Computed values

r2SCAN+rVV10 run on LuAuS₂ (P6₃/mmc, hexagonal) finished: energy above the hull (EAH) = 56 meV/atom, cohesive energy = 5.06 eV/atom, ρ = 7.36 g cm⁻³, formation energy with SOC = -1.410 eV/atom
r2SCAN+rVV10 run on Ga₂ZrBr₆ (P2₁/c, monoclinic) finished: energy above the hull (EAH) = 27 meV/atom, cohesive energy = 3.46 eV/atom, ρ = 4.34 g cm⁻³
r2SCAN+U run on Tl₂CeInCl₆ (P2₁/c, monoclinic) finished: energy above the hull (EAH) = 45 meV/atom, ρ = 4.40 g cm⁻³
r2SCAN run on laurite (ruthenium disulphide) finished: energy above the hull (EAH) = 0.0 meV/atom, cohesive energy = 4.77 eV/atom, ρ = 6.14 g cm⁻³ [experiment: cohesive energy = 4.88 eV per atom, density = 6.14 g/cm³ (C2 type)]
r2SCAN run on FrZnF3 (Pm-3m) finished: energy above the hull (EAH) = 80 meV/atom, ρ = 7.34 g cm⁻³, formation energy with SOC = -2.667 eV/atom
r2SCAN+U run on Rb₃K₃CoF₈ (R-3m, rhombohedral) finished: energy above the hull (EAH) = 42 meV/atom, ρ = 3.18 g cm⁻³
r2SCAN+rVV10 run on Ba₄AgInSe₆ (P2₁/c, monoclinic) finished: energy above the hull (EAH) = 0.0 meV/atom, cohesive energy = 4.38 eV/atom, ρ = 5.58 g cm⁻³
r2SCAN+rVV10 run on Rb3NaMg2Br8 (P-3m1) finished: energy above the hull (EAH) = 55 meV/atom, cohesive energy = 3.17 eV/atom, ρ = 3.31 g cm⁻³
r2SCAN+rVV10 run on Na₂Tl₂OBr₂ (I4/mmm, tetragonal) finished: energy above the hull (EAH) = 85 meV/atom, cohesive energy = 3.06 eV/atom, ρ = 5.75 g cm⁻³, formation energy with SOC = -1.196 eV/atom
r2SCAN run on SrNi2P3 (P21/c) finished: energy above the hull (EAH) = 42 meV/atom, cohesive energy = 4.29 eV/atom, ρ = 4.39 g cm⁻³
r2SCAN+rVV10 run on C₃₂H₁₆GeI₂N₈ (P-1, triclinic) finished: energy above the hull (EAH) = 220 meV/atom, cohesive energy = 5.54 eV/atom, ρ = 2.07 g cm⁻³, formation energy with SOC = 0.040 eV/atom
r2SCAN+U run on SrZnNi₂F₈ (Cmmm, orthorhombic) finished: energy above the hull (EAH) = 87 meV/atom, ρ = 4.47 g cm⁻³